Simulation summary

DFT-PBEsol gives Sc3FeCo8Al4 (space group I4/mmm) an atomic volume of 12.4 Å3/atom.

DFT-PBEsol gives MgAgCl3 (space group P-31m) an atomic volume of 22.4 Å3/atom.